Q: What does DFT-r2SCAN give for RhPS [Pca2_1, #29]?
A: The refractive index for light polarized along the a axis is 3.902, the n_b is 3.887 and the n_c is 3.904.

Task: estimate the DFT-r2SCAN result for W2MoSe2S4 [P-6m2, #187].
Answer: ordinary refractive index 3.715 and n_c 2.259